Computed values

compound, symmetry, method, result
Ba2AlNbO6 (barium aluminum niobate), Fm-3m, SevenNet-l3i5 (machine-learned potential), conventional cell volume 526.0 Å³; number of formula units Z 4
orthorhombic NaO4Cl, -, MACE-MPA-0 (machine-learned potential), conventional cell volume (24 atoms) 350.2 Å³; volume per atom 14.59 Å³
4H-zinc sulfide, -, SevenNet-l3i5 (machine-learned potential), conventional cell volume 162.0 Å³; number of formula units Z 4; volume per atom 20.26 Å³
Cu2Mn3O8, C2/m, HSE06, conventional cell volume (Z = 2) 261.0 Å³
V4W3, I4/mmm, r2SCAN, unit cell volume (14 atoms) 200.8 Å³
Ti3WIr2, P4/mmm, PET-OMat-S (machine-learned potential), cell volume 92.19 Å³; number of formula units Z 1
Nd10OSe14, I41/acd, revTPSS, cell volume V (Z = 8) 5060 Å³
tetra-auricupride (AuCu), -, r2SCAN, unit-cell volume 29.03 Å³; number of formula units Z 1